SevenNet-l3i5+D3(BJ) (machine-learned potential) run on Ba4Ga6O12S (I-43m) finished: unit cell volume = 930.5 Å³, number of atoms in the cell = 46
HSE06 run on Ga3BN2P2 (P3m1) finished: unit cell volume = 108.8 Å³, number of formula units Z = 1
r²SCAN run on NaAg3Ti4O12 (Im-3, No. 204) finished: unit cell volume (40 atoms) = 430.0 Å³
TPSS run on LaHO2 (P21/m, No. 11) finished: unit cell volume = 108.0 Å³, number of formula units Z = 2
MEAM (force field) run on Co5Pd3 (R3m) finished: unit cell volume (hexagonal axes) = 303.1 Å³, number of formula units Z = 3
r²SCAN run on ZnW3N5 (Cm, No. 8) finished: unit cell volume (36 atoms) = 378.0 Å³
PBEsol run on FeCo2Rh (I-4m2) finished: unit cell volume (Z = 2) = 91.90 Å³
r²SCAN run on Ag5S2Cl (C2/m, No. 12) finished: unit cell volume (Z = 2) = 326.8 Å³
r²SCAN run on Mo3Co (Pm-3n, No. 223) (remark: doubtful) finished: unit cell volume = 115.9 Å³, number of formula units Z = 2
OFR2 run on Zr3C2 (R-3m, No. 166) finished: unit cell volume (hexagonal axes) = 233.2 Å³, number of atoms in the cell = 15
rev-vdW-DF2 run on AlSbSe (P21/m) finished: unit cell volume (6 atoms) = 175.3 Å³
r²SCAN run on BiScO3 (R3c, No. 161) finished: unit cell volume (hexagonal axes) = 413.7 Å³, number of atoms in the cell = 30
r²SCAN run on La4CoPd (C2/c, No. 15) finished: unit cell volume = 687.1 Å³, number of formula units Z = 4
mBEEF run on ZrTi3B2 (Cm) finished: unit cell volume = 166.2 Å³, number of formula units Z = 2
HSE03 run on rock-salt HfN (Fm-3m, No. 225) finished: unit cell volume (8 atoms) = 92.50 Å³
r²SCAN run on TiMo2NbC2 (Pm) finished: unit cell volume (Z = 1) = 77.57 Å³